Simulation summary

Crystal, Symmetry, Functional, Result
SnInPSe, P3m1, rev-vdW-DF2, cell volume V (Z = 1) 111.9 Å³; volume per atom 27.98 Å³
Ga4PAs3, Pm, GFN1-xTB (tight binding), cell volume V 188.9 Å³; number of atoms in the cell 8
Al2CuLiS2Se2, C2, r²SCAN, cell volume V 327.7 Å³; number of atoms in the cell 16
NaSe5Th4, I4/mmm, r²SCAN, cell volume V (Z = 2) 520.0 Å³
CsI6In2Rb, R3, r2SCAN+rVV10, cell volume V (hexagonal axes) 1326 Å³; number of formula units Z 3
Cd3Cs2Te4, Ibam, vdW-DF2, cell volume V 1551 Å³; number of formula units Z 4; volume per atom 43.08 Å³
ε-Au3In, -, PBEsol, cell volume V (8 atoms) 143.1 Å³
La2NpO6, C2/m, HSE06, cell volume V 256.1 Å³; number of atoms in the cell 18
MgO3Zn2, Imm2, PBEsol, cell volume V 142.9 Å³; number of formula units Z 2; volume per atom 11.91 Å³
rock-salt indium nitride, -, PBE, cell volume V 104.3 Å³; number of formula units Z 4
AgCuSn2, P-3m1, PBEsol, cell volume V (Z = 1) 81.05 Å³
MgPbSn2Te4, P2/m, r2SCAN0+SOC, cell volume V (8 atoms) 250.3 Å³